DFT results

With PBEsol, we obtain for tetragonal CrKLiO4 (I-4, #82) a cell volume of 243.6 Å³, a number of formula units Z of 2 and a volume per atom of 17.40 Å³. With r2SCAN, we obtain for orthorhombic Lu3Sb2Se (Immm, #71) a cell volume (12 atoms) of 313.0 Å³. Calculations on trigonal AlAs3Ga2 (P3m1, #156) with GFN1-xTB (tight binding) yield a cell volume (6 atoms) of 139.3 Å³. With EAM (force field), we obtain for cubic Al2Co (Fm-3m, #225) a cell volume (12 atoms) of 201.5 Å³ and a volume per atom of 16.79 Å³. With HSE06, we obtain for tetragonal CaFLaS2 (P4/nmm, #129) a cell volume (Z = 2) of 228.9 Å³. With r2SCAN, we obtain for orthorhombic ClF3KSb (Pbca, #61) a cell volume (Z = 8) of 950.4 Å³. Calculations on trigonal O24P5Tl18V (P3, #143) with r2SCAN+rVV10 yield a cell volume of 899.5 Å³ and a number of formula units Z of 1. Calculations on hexagonal AlLuPd (P-62m, #189) with r2SCAN yield a cell volume (Z = 3) of 170.1 Å³.